DFT results

According to r2SCAN+rVV10, C14H12N4PbS2 [Pc] has a N 2p orbital occupancy per atom of 3.6, a band center ε_2p − E$_{VBM}$ of occupied N states of -3.72 eV, a H 1s orbital occupancy per atom of 0.7, a band center ε_1s − E$_{VBM}$ of occupied H states of -5.77 eV, a S 3p orbital occupancy per atom of 4.3 and a band center ε_3p − E$_{VBM}$ of occupied S states of -1.89 eV. At the HSE06 + SOC level, orthorhombic scandium iridium silicide ScIrSi [No. 62] shows a n$_i$(300 K) of 2.6e+20 cm^-3, a n$_i$(600 K) of 3.4e+20 cm^-3 and a n$_i$(900 K) of 4.5e+20 cm^-3.